DFT results

1. Sr2LaMoO6 in #14: r2SCAN+U vibrational contribution to the entropy at 50 K 23 J/(mol K), vibrational contribution to the entropy at 100 K 74 J/(mol K), vibrational contribution to the entropy at 200 K 173 J/(mol K), vibrational contribution to the entropy at 298 K 250 J/(mol K), vibrational contribution to the entropy at 600 K 408 J/(mol K), vibrational contribution to the entropy at 1000 K 531 J/(mol K)
2. double perovskite La2MnTiO6: r2SCAN+U vibrational contribution to the entropy at 50 K 16 J/(mol K), vibrational contribution to the entropy at 100 K 59 J/(mol K), vibrational contribution to the entropy at 200 K 149 J/(mol K), vibrational contribution to the entropy at 298 K 224 J/(mol K), vibrational contribution to the entropy at 600 K 380 J/(mol K), vibrational contribution to the entropy at 1000 K 503 J/(mol K)
3. MoRhCu in #44: r²SCAN energy above the ground-state hull 82 meV/atom, cohesive energy 5.03 eV atom⁻¹, N(E_F) 0.60 per eV per atom, bare linear specific-heat coefficient γ_b 4.26 mJ/(mol K²), ρ 10.7 g/cm^3
4. YAgZnIn in F-43m: r²SCAN energy above the ground-state hull 61 meV/atom, cohesive energy 3.10 eV atom⁻¹, N(E_F) 0.28 per eV per atom, bare linear specific-heat coefficient γ_b 2.60 mJ/(mol K²), ρ 7.69 g/cm^3